Simulation summary

C4H6ClN3Zn [#14] was studied in DFT-HSE06, where its theoretical layer band gap equals 6.10 eV.
Within DFT-HSE06, copper indium selenophosphate [#163] is found to have a theoretical layer band gap of 1.63 eV.
PbI2 [P3m1] was studied in DFT-HSE06, where its theoretical layer band gap equals 3.30 eV.
Within DFT-HSE06, palladium(II) sulfite [#11] is found to have a theoretical layer band gap of 2.61 eV.
Within DFT-HSE06, C6H8O4Zn [#2] is found to have a theoretical layer band gap of 6.45 eV.
Within DFT-HSE06, boron nitride [#160] is found to have a theoretical layer band gap of 5.65 eV.
Within DFT-HSE06, GdOI [P4/nmm] is found to have a theoretical layer band gap of 4.59 eV.
barium ditelluride [#12] was studied in DFT-HSE06, where its theoretical layer band gap equals 1.86 eV.
Within DFT-HSE06, Ga2AlTe3 [#12] is found to have a theoretical layer band gap of 2.29 eV.
CoFeSe4 [P2/m] was studied in r²SCAN+rVV10, where its theoretical layer band gap equals 0.00 eV.